HISS gives tetragonal RuCoSrGe2 [I-4m2, no. 119] a lowest ω_opt(Γ) (< 0 if imaginary) of 127.7 1/cm.
r²SCAN gives orthorhombic Sc2SeS2 [Immm, no. 71] a centroid of the Sc-projected phonon DOS of 205 1/cm, a centroid of the Se-projected phonon DOS of 128 1/cm and a centroid of the S-projected phonon DOS of 245 1/cm.
r²SCAN gives rhombohedral Mn3W2Si [R-3m, no. 166] a tungsten 5d density of states at the Fermi energy per eV per tungsten atom of 0.59, a manganese 3d density of states at the Fermi energy per eV per manganese atom of 0.60 and a silicon 3p density of states at the Fermi energy per eV per silicon atom of 0.085.
r²SCAN gives pyrite-type NiS2 [Pa-3] a largest phonon frequency in the Brillouin zone of 497 1/cm, a phonon band centre of 249 1/cm, an equivalent Debye temperature for the first phonon frequency moment of 478 K, a largest gap in the phonon spectrum of 174 1/cm, a ZPE of 46.3 meV atom⁻¹ and a specific heat cv at 298 K of 0.534 J/(g K).
r²SCAN gives hexagonal MnV2C [P63/mmc, no. 194] a largest local moment of 3.79 μB, a saturation magnetization of 0.00 T, a magnitude of the spin polarization at the Fermi level of 0.00 % and an E(lowest non-FM order) − E(FM) of -44.4 meV per magnetic atom.
HSE06+D3(BJ) predicts that triclinic C10H8Cl2AgI2N2 [P-1, no. 2] has a D(E) averaged from about 0.4 eV below to about 0.4 eV above EF of 0.101 states/eV per atom.
r²SCAN+rVV10 predicts that monoclinic Sb4Se3S3 [P21/m, no. 11] has a √⟨u_a²⟩ of S at 298 K of 0.124 Å, a b-axis RMS displacement of S at 298 K of 0.114 Å and a root mean square atomic displacement (S, ∥ c, 298 K) of 0.129 Å.
r²SCAN predicts that hexagonal Ni2CaSi [P63/mmc, no. 194] has an electron-phonon coupling parameter λep of 0.34, a relative contribution of the three lowest phonon branches to λ of 19 %, a superconducting transition temperature of 0.00 K, an anisotropic superconducting transition temperature of 0.13 K, a phonon-enhanced Sommerfeld coefficient of 6.8 mJ/(K² mol of formula units) and a density of states at the Fermi level for both spins of 0.54 per eV per atom.
r²SCAN gives orthorhombic Sn2Pd2TaSc [Pmn21, no. 31] a Bader partial charge averaged over Sc sites of 1.61 e, a Bader partial charge averaged over Ta sites of 1.37 e, a Bader partial charge averaged over Pd sites of -1.41 e and a Bader partial charge averaged over Sn sites of -0.08 e.
r²SCAN with HSE06 band edges gives Cl substituting for O in orthorhombic MgSeO4 [Cmcm, no. 63] (site 8f at 0 0.24 0.04) a PL FWHM (300 K, hole capture, initial charge 0) of 0.77 eV.
r²SCAN with HSE06's shift gives a-Se71Si29 (remark: a learned potential made the glass) a RI at 1550 nm of 2.145.
r²SCAN+rVV10 predicts that cubic TiTlLi3S4 [P-43m, no. 215] has an electric field gradient (EFG) Vzz at sulfur nuclei of -0.10 ×10²¹ V/m², a η of the EFG at S of 0.00, an abs(CQ) for S of 0.167 MHz and a position of the highest-frequency peak in the sulfur NQR spectrum of 0.084 MHz.
r²SCAN gives tetragonal Zn3CdSe4 [P-4m2, no. 115] a V/N of 24.2 Å³ per atom.
r²SCAN gives tetragonal SnAl4Ni15 [P4/mmm, no. 123] a Sn 5p orbital occupancy per atom of 2.9 and a Sn 5p-band center vs. EF (occupied states) of -4.72 eV.
PBEsol predicts that NdRe4Si2 [Pnnm] has an electron-phonon coupling parameter λep of 0.47, a relative contribution of the three lowest phonon branches to λ of 12 %, a superconducting transition temperature neglecting 4f magnetic moments of 0.77 K, an anisotropic superconducting Tc neglecting 4f magnetic moments of 0.89 K, a superconducting transition temperature from the McMillan equation without 4f moments of 0.89 K and an Allen–Dynes Tc neglecting 4f magnetic moments of 0.91 K.
r²SCAN+rVV10 predicts that Zn3BeSe4 [P-43m] has a bulk modulus of 71 GPa.
PBEsol gives monoclinic Cu2Ir3CoBa2 [Pm, no. 6] a magnetic moment per atom of 0.26 μB per atom.
r²SCAN+rVV10 predicts that monoclinic CdRb2P2S6 [P21/c, no. 14] has an effective hole mass along a direction 11° from the a axis of 1.6 m_0, a m*h,b of 2.2 m_0 and a valence-band hole effective mass at an angle of 11° to the reciprocal axis c* of 5.3 m_0.
r²SCAN predicts that monoclinic Sn2NiTi8 [Cm, no. 8] has a shortest Ti–Ni distance of 2.33 Å, a distance between nearest titanium atoms of 2.61 Å and a shortest Ti–Sn distance of 2.84 Å.
r²SCAN predicts that orthorhombic InLaGe [Cmcm, no. 63] has an abs(CQ) for In of 222 MHz, a position of the highest-frequency peak in the indium NQR spectrum of 36.6 MHz, an electric field gradient (EFG) Vzz at germanium nuclei of 9.12 ×10²¹ V/m², a η of the EFG at Ge of 0.74, an abs(CQ) for Ge of 43.2 MHz and a position of the highest-frequency peak in the germanium NQR spectrum of 6.87 MHz.
r²SCAN+rVV10 gives a-Se59As30Te11 (remark: a learned potential made the glass) a mass density of 4.551 g/cm3, a Young's modulus of 15.073 GPa, a mean coordination number ⟨r⟩ of 2.333, a mean nearest-neighbour bond distance of 2.459 Å and an energy of formation ΔEf of 0.002 eV/atom.
r²SCAN+U predicts that the (010) surface plane of monoclinic FeCuY2O6 [P21/c, no. 14] (terminated by 2 O over Y, from the bulk band edges) has a conduction band minimum below the vacuum level of 5.18 eV.
AFQMC on the volume (against r²SCAN) gives orthorhombic PaThBiO6 [Imm2, no. 44] a relative change in cell volume on going from DFT to auxiliary-field QMC of -0.3 %.
r²SCAN predicts that gamma′-Co3Ti has a ρ of 8.09 g/cm3, a cohesive energy of 4.85 eV/atom and a Fermi-level density of states of 0.84 per eV per atom.